Calculated properties

PBEsol run on scandium bismuth oxide (ScBiO3) (P21/c) finished: unit-cell volume (20 atoms) = 274.1 Å³, volume per atom = 13.71 Å³
WC run on diamond-cubic Ge (Fd-3m) finished: unit-cell volume (8 atoms) = 184.1 Å³, volume per atom = 23.01 Å³
MACE-MPA-0 (machine-learned potential) run on PuSi (Pnma) finished: unit-cell volume = 175.3 Å³, number of atoms in the cell = 8
PBE run on PtPdGe2 (Pmn21) finished: unit-cell volume (Z = 2) = 135.6 Å³
r2SCAN+rVV10 run on barium molybdenum nitride (Ba2MoN2) (P-1) finished: unit-cell volume = 1892 Å³, number of atoms in the cell = 80
GFN1-xTB (tight binding) run on 19H-silicon carbide finished: unit-cell volume = 429.1 Å³, number of formula units Z = 19
r²SCAN run on Ti4WPd3 intermetallic (P4/mmm) finished: unit-cell volume (Z = 1) = 126.5 Å³
MACE-MPA-0 (a learned potential that was trained on PBE), at its own relaxed structure and not DFT's run on B19 TiPd finished: unit-cell volume = 62.36 Å³, number of atoms in the cell = 4
CHGNet 0.3.0 (machine-learned potential) run on β-tridymite silica finished: unit-cell volume = 207.5 Å³, number of formula units Z = 4
r²SCAN run on Ti3Nb2Mo intermetallic (P21/m) finished: unit-cell volume (Z = 2) = 203.8 Å³
LDA run on hafnium selenide (HfSe) (P-6m2) finished: unit-cell volume = 36.67 Å³, number of atoms in the cell = 2
r²SCAN run on Ba2ScCrN4 (P-1) finished: unit-cell volume = 535.7 Å³, number of atoms in the cell = 32
PBEsol run on Nb4Mn4Ni4GaSi3 (P-43m) finished: unit-cell volume (16 atoms) = 200.8 Å³, volume per atom = 12.55 Å³
r²SCAN run on yttrium iron aluminum carbide (YFe2AlC) (Cmcm) finished: unit-cell volume (20 atoms) = 287.0 Å³
SevenNet-0 (machine-learned potential) run on ZrSiC2 (R3m) finished: unit-cell volume (hexagonal axes, Z = 3) = 160.2 Å³
r²SCAN run on La3Ni2Cu4 (C2/m) finished: unit-cell volume = 361.3 Å³, number of atoms in the cell = 18
CHGNet 0.3.0+D3(BJ) (machine-learned potential) run on ScSCl (P-6m2) finished: unit-cell volume (3 atoms) = 78.22 Å³
r²SCAN run on hafnium nickel phosphide (HfNi4P4) (P4/mmm) finished: unit-cell volume = 125.2 Å³, number of formula units Z = 1, volume per atom = 13.91 Å³
mBEEF run on Sc3Pt2Ag intermetallic (P4/mmm) finished: unit-cell volume (6 atoms) = 110.5 Å³, volume per atom = 18.42 Å³
r²SCAN run on Sc3SnCN (P-3m1) finished: unit-cell volume = 190.1 Å³, number of formula units Z = 2
r2SCAN+U run on barium manganese oxide (Ba8Mn8O21) (Pm) finished: unit-cell volume (37 atoms) = 526.9 Å³
SevenNet-0 (machine-learned potential) run on YLi3 intermetallic (Fm-3m) finished: unit-cell volume = 378.7 Å³, number of formula units Z = 4, volume per atom = 23.67 Å³
r2SCAN+rVV10 run on K19InSn(CN2)11 (P1) finished: unit-cell volume = 975.2 Å³, number of formula units Z = 1, volume per atom = 18.06 Å³
r²SCAN run on Ta10Nb3 intermetallic (P-1) finished: unit-cell volume = 234.7 Å³, number of formula units Z = 1
r2SCAN+D3(BJ) run on C16H12N8Te2 (P-1) finished: unit-cell volume = 425.3 Å³, number of atoms in the cell = 38
r2SCAN+D3(BJ) run on MgP4O8 (P-1) finished: unit-cell volume (13 atoms) = 164.3 Å³
LDA run on cesium silver bismuth bromide (Fm-3m) finished: unit-cell volume (Z = 4) = 1330 Å³
PET-OMat-S+D3(BJ) (machine-learned potential) run on CsNaPb2I6 (P4/mmm) finished: unit-cell volume (10 atoms) = 507.4 Å³, volume per atom = 50.74 Å³
r²SCAN run on silver zinc silicide (Ag6ZnSi) (P-6m2) finished: unit-cell volume (8 atoms) = 132.2 Å³
r2SCAN+rVV10 run on PoTe (Fm-3m) finished: unit-cell volume = 273.9 Å³, number of formula units Z = 4
PBE run on Li3BSe3 (P63/m) finished: unit-cell volume = 351.5 Å³, number of formula units Z = 2
vdW-DF3-opt1 run on SnGeC2 (Amm2) finished: unit-cell volume = 152.8 Å³, number of formula units Z = 2, volume per atom = 19.10 Å³